When Na3VOS3 (space group #36) is calculated with r2SCAN, the single-crystal elastic constant C11 is 60.5 GPa, the single-crystal elastic constant C12 is 17.7 GPa, the single-crystal elastic constant C13 is 19.1 GPa, the single-crystal elastic constant C22 is 53.3 GPa, the single-crystal elastic constant C23 is 17.0 GPa and the single-crystal elastic constant C33 is 51.4 GPa.

When Ag2InGaTe4 (space group I-4) is calculated with r2SCAN+rVV10, the single-crystal elastic constant C11 is 60.2 GPa, the single-crystal elastic constant C12 is 40.0 GPa, the single-crystal elastic constant C13 is 40.9 GPa, the single-crystal elastic constant C33 is 57.8 GPa, the single-crystal elastic constant C44 is 21.1 GPa and the single-crystal elastic constant C66 is 21.5 GPa.

We ran r2SCAN on Zn4MnSe5 (space group #8) and found that its single-crystal elastic constant C11 is 109 GPa, its single-crystal elastic constant C12 is 34.7 GPa, its single-crystal elastic constant C13 is 44.1 GPa, its single-crystal elastic constant C22 is 103 GPa, its single-crystal elastic constant C23 is 47.5 GPa and its single-crystal elastic constant C33 is 97.5 GPa.

When Pd3S (space group #63) is calculated with r2SCAN, the single-crystal elastic constant C44 is 39.4 GPa, the single-crystal elastic constant C55 is 38.1 GPa and the single-crystal elastic constant C66 is 65.3 GPa.

We ran r2SCAN+rVV10 on La2BiCuSe5 (space group #36) and found that its single-crystal elastic constant C44 is 19.5 GPa, its single-crystal elastic constant C55 is 48.4 GPa and its single-crystal elastic constant C66 is 26.4 GPa.

We ran r2SCAN on DyVB4 (space group #55) and found that its single-crystal elastic constant C11 is 509 GPa, its single-crystal elastic constant C12 is 73.4 GPa, its single-crystal elastic constant C13 is 104 GPa, its single-crystal elastic constant C22 is 510 GPa, its single-crystal elastic constant C23 is 113 GPa and its single-crystal elastic constant C33 is 371 GPa.

We ran r2SCAN on Cu2CdSiSe4 (space group Pmn21) and found that its single-crystal elastic constant C44 is 21.4 GPa, its single-crystal elastic constant C55 is 22.7 GPa and its single-crystal elastic constant C66 is 24.4 GPa.

When NbVCo2Ge2 (space group #6) is calculated with r2SCAN, the single-crystal elastic constant C46 is -0.4 GPa.

We ran r2SCAN on LiLaTh2N4 (space group Cmcm) and found that its single-crystal elastic constant C44 is 73.0 GPa, its single-crystal elastic constant C55 is 63.0 GPa and its single-crystal elastic constant C66 is 10.9 GPa.

We ran r2SCAN on Y2ZrGa2 (space group #127) and found that its single-crystal elastic constant C11 is 128 GPa, its single-crystal elastic constant C12 is 56.1 GPa, its single-crystal elastic constant C13 is 54.7 GPa, its single-crystal elastic constant C33 is 115 GPa, its single-crystal elastic constant C44 is 60.1 GPa and its single-crystal elastic constant C66 is 56.9 GPa.

We ran r2SCAN on L12 UTl3 and found that its single-crystal elastic constant C11 is 86.3 GPa, its single-crystal elastic constant C12 is 42.9 GPa and its single-crystal elastic constant C44 is 32.3 GPa.

When Ca5Ti2N6 (space group #2) is calculated with r2SCAN, the single-crystal elastic constant C44 is 47.8 GPa, the single-crystal elastic constant C55 is 27.6 GPa, the single-crystal elastic constant C66 is 56.1 GPa, the single-crystal elastic constant C14 is -2.3 GPa, the single-crystal elastic constant C15 is -16.4 GPa and the single-crystal elastic constant C16 is 6.7 GPa.

We ran r2SCAN+U on rhombohedral double perovskite lanthanum nickel manganite and found that its single-crystal elastic constant C15 is 21.5 GPa.

When Mg2ZnIn3 (space group #8) is calculated with r2SCAN, the single-crystal elastic constant C11 is 56.6 GPa, the single-crystal elastic constant C12 is 30.8 GPa, the single-crystal elastic constant C13 is 40.4 GPa, the single-crystal elastic constant C22 is 86.9 GPa, the single-crystal elastic constant C23 is 31.5 GPa and the single-crystal elastic constant C33 is 60.3 GPa.

We ran r2SCAN on Mo3C2 (space group #167) and found that its single-crystal elastic constant C11 is 471 GPa, its single-crystal elastic constant C12 is 191 GPa, its single-crystal elastic constant C13 is 261 GPa, its single-crystal elastic constant C33 is 440 GPa, its single-crystal elastic constant C44 is 94.5 GPa and its single-crystal elastic constant C14 is -31.7 GPa.

We ran r2SCAN on Y2PdN2 (space group I4/mmm) and found that its single-crystal elastic constant C11 is 298 GPa, its single-crystal elastic constant C12 is 79.1 GPa, its single-crystal elastic constant C13 is 70.9 GPa, its single-crystal elastic constant C33 is 328 GPa, its single-crystal elastic constant C44 is 54.4 GPa and its single-crystal elastic constant C66 is 111 GPa.

We ran r2SCAN on Fe2Pd6Ag (space group #12) and found that its single-crystal elastic constant C11 is 245 GPa, its single-crystal elastic constant C12 is 131 GPa, its single-crystal elastic constant C13 is 119 GPa, its single-crystal elastic constant C22 is 210 GPa, its single-crystal elastic constant C23 is 157 GPa and its single-crystal elastic constant C33 is 230 GPa.

When Mn3Ir (space group #59) is calculated with r2SCAN, the single-crystal elastic constant C44 is 61.2 GPa, the single-crystal elastic constant C55 is 39.1 GPa and the single-crystal elastic constant C66 is 57.7 GPa.

We ran r2SCAN+U on CrTi5(PO4)6 (space group #1) and found that its single-crystal elastic constant C11 is 195 GPa, its single-crystal elastic constant C12 is 121 GPa, its single-crystal elastic constant C13 is 118 GPa, its single-crystal elastic constant C22 is 220 GPa, its single-crystal elastic constant C23 is 125 GPa and its single-crystal elastic constant C33 is 229 GPa.

When Ir8Zn (space group #139) is calculated with r2SCAN, the single-crystal elastic constant C11 is 566 GPa, the single-crystal elastic constant C12 is 195 GPa, the single-crystal elastic constant C13 is 223 GPa, the single-crystal elastic constant C33 is 548 GPa, the single-crystal elastic constant C44 is 194 GPa and the single-crystal elastic constant C66 is 136 GPa.

We ran r2SCAN on Fe3Te4 (space group #148) and found that its single-crystal elastic constant C11 is 55.3 GPa, its single-crystal elastic constant C12 is 26.8 GPa, its single-crystal elastic constant C13 is 28.4 GPa, its single-crystal elastic constant C33 is 40.9 GPa, its single-crystal elastic constant C44 is 12.7 GPa and its single-crystal elastic constant C14 is 10.7 GPa.

When InBi (indium bismuthide) (space group #71) is calculated with r2SCAN+rVV10, the single-crystal elastic constant C44 is 28.0 GPa, the single-crystal elastic constant C55 is 17.3 GPa and the single-crystal elastic constant C66 is 13.7 GPa.

When W2Rh3Pt3 (space group #6) is calculated with r2SCAN, the single-crystal elastic constant C46 is 1.3 GPa.

When Ba2GeSe (space group Cmcm) is calculated with r2SCAN+rVV10, the single-crystal elastic constant C11 is 72.7 GPa, the single-crystal elastic constant C12 is 25.5 GPa, the single-crystal elastic constant C13 is 28.2 GPa, the single-crystal elastic constant C22 is 52.6 GPa, the single-crystal elastic constant C23 is 15.5 GPa and the single-crystal elastic constant C33 is 60.1 GPa.